Computed values

* TiGe2 (space group Cmcm): DFT-r2SCAN formation energy relative to the convex hull 39 meV per atom, cohesive energy 4.55 eV/atom, total density of states (TDOS) at E_F 0.26 per eV per atom, Sommerfeld parameter γ from the bare DOS at E_F 1.86 mJ/(mol K²), crystallographic density D_x 6.65 g/cm3 [experimental value: TiGe2 (TiSi2 type, Fddd): density = 6.69 g/cm³ (X-ray)]
* B2 TiCo (space group Pm-3m), +6.75% shear strain between [001] and [110]: PBEsol+DMFT γ_el 10.634 mJ/(mol K²)
* AcCr4Se8 (space group R-3m): r²SCAN+rVV10 formation energy relative to the convex hull 70 meV per atom, cohesive energy 4.16 eV/atom, total density of states (TDOS) at E_F 0.29 per eV per atom, Sommerfeld parameter γ from the bare DOS at E_F 9.0 mJ/(mol K²), crystallographic density D_x 5.44 g/cm3, formation energy with SOC -1.050 eV/atom
* hexagonal Zr2TeI2 (space group P6_3/mmc, #194): r²SCAN+rVV10, harmonic r2SCAN ratio of the top to the bottom of the first phonon gap (1 if gapless) 1.16, r2SCAN ZPE 25.9 meV per atom, r2SCAN vibrational entropy at 298 K 187.5 J/(mol K)
* tetragonal Ni2ScGe3 (001) (space group I4/mmm, #139), 11.9 Å thick film: PBEsol+DMFT γ_el 12.258 mJ/(mol K²)
* trigonal Ge2Sb2Se5 (space group P-3m1, #164): r²SCAN+rVV10 C_V at 50 K 105.3 J/(mol K), C_V at 100 K 176.4 J/(mol K), C_V at 200 K 210.6 J/(mol K), C_V at 298 K 217.8 J/(mol K), C_V at 600 K 223.2 J/(mol K), C_V at 1000 K 224.1 J/(mol K)
* hexagonal Sn2V (space group P6_222, #180): DFT-r2SCAN formation energy relative to the convex hull 225 meV per atom, cohesive energy 3.59 eV/atom, total density of states (TDOS) at E_F 0.73 per eV per atom, Sommerfeld parameter γ from the bare DOS at E_F 5.13 mJ/(mol K²), crystallographic density D_x 7.71 g/cm3, formation energy with SOC 0.142 eV/atom
* monoclinic Mg3CaSi4O12 (space group C2, #5): r²SCAN, harmonic, at constant volume harmonic heat capacity C_V at 298 K (r2SCAN) 326 J/(mol K)
* orthorhombic Ga6Fe6Gd (space group Immm, #71): DFT-r2SCAN formation energy relative to the convex hull 0.0 meV per atom, cohesive energy 4.04 eV/atom, total density of states (TDOS) at E_F 0.41 per eV per atom, Sommerfeld parameter γ from the bare DOS at E_F 12.5 mJ/(mol K²), crystallographic density D_x 8.14 g/cm3
* orthorhombic VNbP (space group Pnma, #62): r²SCAN+DMFT at 600 K with a fixed double counting percentage of magnetic-ion-derived states at the poorer edge of the DMFT gap E_g, reported as 0 if E_g is zero or set by a wide band 0.00 %, electronic heat capacity coefficient by DMFT 5.22 mJ/(mol K²)
* HfGa2-type Al2Ti: DFT-r2SCAN C_V at 50 K 5.1 J/(mol K), C_V at 100 K 27.0 J/(mol K), C_V at 200 K 55.5 J/(mol K), C_V at 298 K 65.1 J/(mol K), C_V at 600 K 72.3 J/(mol K), C_V at 1000 K 73.8 J/(mol K)
* PtCo2RuAl4 (space group I4/mmm): PBEsol+DMFT γ_el 8.120 mJ/(mol K²)